Crystal & Symmetry & Case & Method & Remark & Result \\
\hline
orthorhombic VZn$_{2}$ & Cmcm & - & DFT-r2SCAN & - & average partial charge on vanadium by Bader partitioning 0.55 e; average partial charge on zinc by Bader partitioning -0.27 e \\
tetragonal Pd$_{5}$SnGe & P4/mmm & neutral tin monovacancy, 28-atom cell, from the pure elements & DFT-HSE06 & doubtful: it includes the strain energy of another functional's geometry & formation energy E$_{f}$ 3.7 eV \\
1T-vanadium(II) chloride & - & - & MS2 & - & V spin magnetic moment m$_{s}$ 2.42 Bohr magnetons \\
La2Rh3Pt & R-3m & - & MACE-MPA-0 (machine-learned potential) & - & V/N 19 A^3/atom \\
tetragonal CaRu$_{2}$SiGe & I4mm & - & DFT-HSE06 & - & K$_{0}$ 114 GPa \\
tetragonal Sr$_{4}$SbAs$_{2}$ & I$\bar{4}$2d & - & r²SCAN+rVV10 & - & Sb 5s orbital occupancy per atom 1.8; mean energy of the filled antimony 5s states measured from the Fermi level -7.99 eV; Sb 5p orbital occupancy per atom 4.7; mean energy of the filled antimony 5p states measured from the Fermi level -1.01 eV; As 4s orbital occupancy per atom 1.8; mean energy of the filled arsenic 4s states measured from the Fermi level -9.09 eV \\
tetragonal Sr$_{4}$CaMg & P4/mmm & - & DFT-r2SCAN & - & K$_{0}$ 15 GPa \\
cubic cesium hexafluorosilicate & Fm$\bar{3}$m & (111) surface plane & DFT-r2SCAN & - & surface energy σ 0.1 J/m2 \\
rhombohedral Ni$_{2}$RuPdAl$_{4}$ & R$\bar{3}$m & - & DFT-r2SCAN & - & Al 3p orbital occupancy per atom 2.2; mean energy of the filled aluminum 3p states measured from the Fermi level -4.35 eV \\
monoclinic LuTa$_{3}$O$_{9}$ & P2$_{1}$/m & - & DFT-r2SCAN & - & single-crystal elastic constant C11 266 GPa; single-crystal elastic constant C12 55.3 GPa; single-crystal elastic constant C13 124 GPa; single-crystal elastic constant C22 416 GPa; single-crystal elastic constant C23 34.2 GPa; single-crystal elastic constant C33 284 GPa \\
rock-salt SrO & Fm-3m & Li on Sr's site & r²SCAN with HSE06 band edges & further charges may be stable & emission FWHM at 300 K for electron capture in charge state 0 0.55 eV \\
FrPaAs2 & R-3m & - & DFT-HSE06 & - & computed VBM–CBM gap 1.8 eV \\
As$_{30}$Ge$_{30}$Se$_{12}$Te$_{28}$ glass & - & - & r²SCAN+rVV10 & a learned potential made the glass & density 5.06 g/cm³ \\
orthorhombic Sc$_{6}$Si$_{5}$ & Ibam & - & DFT-r2SCAN & - & NN Sc–Si separation 2.62 Å \\
Fe6Ga2N & P4/mmm & - & SevenNet-l3i5 (machine-learned potential) & - & lowest optical phonon frequency at Γ (imaginary shown as negative) -183.6 cm^-1 \\
monoclinic FeAsSe & P2$_{1}$/c & - & r²SCAN+SOC & The undoped crystal's own electrons and holes change the coefficient by 10 μV/K or more up to 10¹⁹ per cm³ at 600 K and up to 10²⁰ at 900 K, and the second set's often at heavier doping and lower temperature too. Those values, of which some even have their sign reversed, hang on the gap, and on giving electrons and holes the same relaxation time. r2SCAN usually makes a gap too narrow & electrical conductivity divided by relaxation time (undoped, third-best conducting axis, 300 K) 5.1e-05 ×10¹⁸ per Ω m s; electrical conductivity divided by relaxation time (undoped, third-best conducting axis, 600 K) 0.035 ×10¹⁸ per Ω m s; electrical conductivity divided by relaxation time (undoped, third-best conducting axis, 900 K) 0.40 ×10¹⁸ per Ω m s \\